First-principles data

- ZrPbO4 (I41md): GGA-PBEsol elastic stiffness constant C13 140.5 GPa, elastic stiffness constant C33 321.6 GPa, elastic stiffness constant C44 66.74 GPa, Poisson's ratio νH in the Hill approximation 0.327, isotropic aggregate VP 5.904 km s⁻¹, polycrystalline shear wave velocity 2.994 km s⁻¹
- KAcPH (P4/nmm): GGA-PBEsol elastic stiffness constant C13 33.60 GPa, elastic stiffness constant C33 71.18 GPa, elastic stiffness constant C44 24.81 GPa, Poisson's ratio νH in the Hill approximation 0.285, isotropic aggregate VP 3.768 km s⁻¹, polycrystalline shear wave velocity 2.065 km s⁻¹
- ordered Pb₂CdSe₂.₅Te₀.₅ (P3̄m1): HSE elastic stiffness constant C13 39.83 GPa, elastic stiffness constant C33 81.32 GPa, elastic stiffness constant C44 30.24 GPa, Poisson's ratio νH in the Hill approximation 0.300, isotropic aggregate VP 3.341 km s⁻¹, polycrystalline shear wave velocity 1.787 km s⁻¹
- MoRu₂Si (P4/mmm): DFT-LDA elastic stiffness constant C13 241.3 GPa, elastic stiffness constant C33 441.3 GPa, elastic stiffness constant C44 166.8 GPa, Poisson's ratio νH in the Hill approximation 0.289, isotropic aggregate VP 7.050 km s⁻¹, polycrystalline shear wave velocity 3.838 km s⁻¹